DFT results

Crystal  Symmetry  Theory  Vibrational entropy (50 K) [J/(mol K)]  Vibrational entropy (100 K) [J/(mol K)]  Vibrational entropy (200 K) [J/(mol K)]  Vibrational entropy (298 K) [J/(mol K)]  Vibrational entropy (600 K) [J/(mol K)]  Vibrational entropy (1000 K) [J/(mol K)]
ErCrO4  I4122  r2SCAN+U  7.8  31.8  82.2  123.0  211.2  283.2
Cu2MgMnS4  I-42m  r2SCAN  27.2  79.2  172.0  240.8  372.8  472.8
Ga8SbAs7  F-43m  r2SCAN  59  179  386  528  797  998
Rb2Sn(IO3)6  R-3  r2SCAN  86  238  494  688  1094  1423